First-principles data

Q: What does r²SCAN give for ZnPdY4 (F-43m)?
A: The unit cell volume (96 atoms) is 2478 Å³.

Task: estimate the r²SCAN result for Ga2CuAuO4 (P-6m2).
Answer: unit cell volume 92.25 Å³ and number of atoms in the cell 8

Task: estimate the PBEsol result for Sn2Cu (Cmmm).
Answer: unit cell volume 259.1 Å³, number of formula units Z 4 and volume per atom 21.59 Å³

Task: estimate the PBEsol result for B2 CoAl (Pm-3m).
Answer: unit cell volume (Z = 1) 22.43 Å³ and volume per atom 11.22 Å³

Task: estimate the PBE result for Li6O2ClI (P4/mmm).
Answer: unit cell volume 130.8 Å³ and number of atoms in the cell 10

Task: estimate the SevenNet-l3i5 (machine-learned potential) result for CoCrTe2 (P-3m1).
Answer: unit cell volume 79.28 Å³ and number of atoms in the cell 4

Q: What does r2SCAN+U give for V4CoNiO12 (C2)?
A: The unit cell volume is 476.6 Å³ and the number of atoms in the cell is 36.

Task: estimate the r²SCAN result for SrP (P-62m).
Answer: unit cell volume (Z = 6) 341.9 Å³ and volume per atom 28.49 Å³